Task: estimate the DFT-r2SCAN result for substitutional Al at the SiO2/Si(001) interface, Si site, graded interface model (1.69×10¹⁴/cm²) (remark: includes band bending; an idealized interface; this method failed its lab check).
Answer: upward shift of the SiO2 band edges relative to silicon caused by the dopant 0.63 eV

Task: estimate the DFT-HSE06 result for indium substituted for germanium or silicon at the interface between SiO2 and the Si0.75Ge0.25(001) substrate (1.66×10¹⁴/cm²) (remark: includes band bending; an idealized interface; this method failed its lab check).
Answer: dopant-induced potential step at the SiO2/Si0.75Ge0.25 interface (positive when SiO2 bands rise relative to Si0.75Ge0.25) 0.22 eV